DFT results

Q: What does DFT-r2SCAN give for a dilute Ta solute in TiW7 (P4/mmm) (remark: it replaces Ti; with a chemical potential of -0.36 eV for the replaced atom)?
A: The heat of solution with respect to the pure elemental solute is -0.35 eV.

Q: What does DFT-r2SCAN give for a dilute Cu impurity in Mo$_{6}$BaS$_{8}$ (R$\bar{3}$) (remark: it replaces Ba; with a chemical potential of -4.17 eV for the replaced atom)?
A: The heat of solution with respect to the pure elemental solute is 1.45 eV.